When amorphous W–Zr–Al–Cu (53 at.% W, 28 at.% Zr, 14 at.% Al and 5 at.% Cu) is calculated with r²SCAN (remark: a learned potential made the glass; this method failed its lab check), the total thermal conductivity at 100 K is 1.84 W/(m·K), the total thermal conductivity at 150 K is 2.62 W/(m·K), the total thermal conductivity at 200 K is 3.38 W/(m·K), the total thermal conductivity at 250 K is 4.12 W/(m·K), the total thermal conductivity at 400 K is 6.37 W/(m·K) and the total thermal conductivity at 500 K is 7.89 W/(m·K). We ran r²SCAN on amorphous Al–Y–Ni (88 at.% Al, 6.4 at.% Y and 5.6 at.% Ni) (remark: a learned potential made the glass; this method failed its lab check) and found that its total thermal conductivity at 100 K is 4.72 W/(m·K), its total thermal conductivity at 150 K is 6.93 W/(m·K), its total thermal conductivity at 200 K is 9.07 W/(m·K), its total thermal conductivity at 250 K is 11.2 W/(m·K), its total thermal conductivity at 400 K is 17.3 W/(m·K) and its total thermal conductivity at 500 K is 21.4 W/(m·K). We ran r²SCAN on amorphous Ni–Ir–P (64 at.% Ni, 18 at.% Ir and 18 at.% P) (remark: a learned potential made the glass; this method failed its lab check) and found that its total thermal conductivity at 600 K is 13.0 W/(m·K).